Simulation summary

B20 chromium monosilicide
functional: HSE12s
cell volume (8 atoms): 92.71 Å³

NiIn3O6 (P-3, trigonal)
functional: r2SCAN+U
cell volume: 715.2 Å³
number of formula units Z: 6

triclinic ruthenium tetraphosphide
functional: MS2
cell volume: 232.7 Å³
number of atoms in the cell: 15

Mn8Co16Si7B (Fm-3m, cubic)
functional: r2SCAN
cell volume: 1370 Å³
number of atoms in the cell: 128
volume per atom: 10.70 Å³

LuSb3O9 (Cc, monoclinic)
functional: r2SCAN+rVV10
cell volume (Z = 4): 676.5 Å³

LuCuAl4Ge2 (R-3m, rhombohedral)
functional: PBEsol
cell volume (hexagonal axes): 434.7 Å³
number of atoms in the cell: 24
volume per atom: 18.11 Å³

BaCdSb2 (P4/nmm, tetragonal)
functional: PBEsol
cell volume (Z = 2): 245.7 Å³

Li7I8 (C2/m, monoclinic)
functional: r2SCAN+D4
cell volume: 1680 Å³
number of formula units Z: 4

Be2PH (Cmcm, orthorhombic)
functional: r2SCAN+rVV10
cell volume (Z = 4): 190.1 Å³

SnSiGe2 (P3m1)
functional: PET-OMat-S (machine-learned potential)
cell volume (12 atoms): 309.8 Å³

EuWN2H (P4/mmm, tetragonal)
functional: r2SCAN
cell volume: 58.30 Å³
number of formula units Z: 1

SrHfCuAs2 (I-4m2)
functional: r2SCAN
cell volume (Z = 2): 224.1 Å³
volume per atom: 22.41 Å³

FeCo3Ni3 (R3m, rhombohedral)
functional: r2SCAN
cell volume (hexagonal axes): 227.2 Å³
number of atoms in the cell: 21

ZrNi4Ga (F-43m, cubic)
functional: HSE06
cell volume (Z = 4): 304.7 Å³

AgGa3As2Se2 (P-4m2, tetragonal)
functional: PBEsol
cell volume (8 atoms): 188.5 Å³

V3CAs (Cmcm, orthorhombic)
functional: r2SCAN+SOC
cell volume: 239.6 Å³
number of atoms in the cell: 20